compound	symmetry	functional	result
Zn4S2SeTe	P3m1	Stillinger-Weber (force field)	unit cell volume (16 atoms) 367.7 Å³; volume per atom 22.98 Å³
Sc₂CuAl₃ intermetallic	R-3m, #166	PBEsol	volume of the conventional unit cell (hexagonal axes, Z = 3) 302.4 Å³
NaZr4Se8	R-3m	r2SCAN+rVV10	cell volume V (hexagonal axes) 1021 Å³; number of formula units Z 3
ErSbO4	P-1	r2SCAN	volume of the unit cell (24 atoms) 293.8 Å³
CoPd₂Zn intermetallic	P4mm, #99	r2SCAN	cell volume 54.11 Å³; number of atoms in the cell 4
Lu2AlGaN4	C2/m	PET-MAD-S 1.6 (machine-learned potential)	cell volume (16 atoms) 176.0 Å³; volume per atom 11.00 Å³
Cs₂RbAuC₄N₄	Cc, #9	PBEsol	conventional cell volume 1148 Å³; number of atoms in the cell 48; volume per atom 23.93 Å³
Co3PtNi2	P3m1	PBEsol	unit cell volume 68.89 Å³; number of formula units Z 1